crystal	symmetry	functional	remark	result
Ga4AlAs5	Imm2	GFN1-xTB (tight binding)	-	cell volume (20 atoms) 471.2 Å³
PbBeO3	R-3c	DFT (r2SCAN)	-	cell volume (hexagonal axes, Z = 6) 339.6 Å³
Si2Ge5C	P-42m	DFT (PBE)	-	cell volume 158.3 Å³; number of atoms in the cell 8
Ag3Zn	Pm-3m	DFT (PBEsol)	-	cell volume (Z = 1) 63.96 Å³
PdAu2Pb2	C2/c	DFT (r2SCAN)	-	cell volume (20 atoms) 429.6 Å³; volume per atom 21.48 Å³
RbCuIn₆	#123	DFT (r2SCAN)	-	cell volume (Z = 1) 216.0 Å³
CsK₄CuO₂S	#123	hybrid DFT (HSE06)	-	cell volume 256.9 Å³; number of formula units Z 1
ZnHfSb2	R3m	PET-OMat-S (machine-learned potential)	-	cell volume (hexagonal axes, 12 atoms) 388.3 Å³
Sn₃CdSSe₃	#160	vdW-DF2	doubtful: the cell's symmetry or starting geometry may have kept it from a lower structure	cell volume (hexagonal axes, Z = 3) 729.4 Å³
La₂ZnTiO₆	#225	DFT (PBEsol)	-	cell volume (Z = 4) 477.5 Å³; volume per atom 11.94 Å³
Bi2Te3-type In₂Te₃	-	rVV10	-	cell volume (hexagonal axes, Z = 3) 482.8 Å³
Ag₂InGaS₄	#121	DFT-LDA	-	cell volume 348.3 Å³; number of atoms in the cell 16
Rb₃AuF₈	#186	DFT (r2SCAN)	-	cell volume (Z = 2) 435.6 Å³
wurtzite HgSe	-	DFT (PBE)	-	cell volume (4 atoms) 123.5 Å³
YSc5N6	Pmmm	PET-MAD-S 1.6 (machine-learned potential)	-	cell volume 142.2 Å³; number of formula units Z 1
Li4YMg12Al12	I-43m	DFT (r2SCAN)	-	cell volume 1130 Å³; number of atoms in the cell 58
Nb₂V₄W₃	#164	DFT (r2SCAN)	-	cell volume 136.1 Å³; number of atoms in the cell 9
CdGeBi₂	#122	hybrid DFT (HSE06)	-	cell volume (16 atoms) 556.1 Å³
Zn₂Pt₃O₈	#10	DFT (r2SCAN)	-	cell volume 152.4 Å³; number of formula units Z 1
CaLaZr₂O₆	#155	MS-PBEl	-	cell volume (hexagonal axes, 30 atoms) 416.0 Å³
Cs₂TiBr₄Cl₂	#139	DFT (PBEsol)	-	cell volume (18 atoms) 578.9 Å³; volume per atom 32.16 Å³
Co₈MnAl₃Ga₄	#221	SevenNet-0 (machine-learned potential)	-	cell volume (Z = 1) 189.5 Å³; volume per atom 11.84 Å³
ScBiO3	R32	SevenNet-l3i5 (machine-learned potential)	-	cell volume (hexagonal axes) 430.4 Å³; number of formula units Z 6
L10 TiAl	-	MS2	-	cell volume (2 atoms) 32.14 Å³; volume per atom 16.07 Å³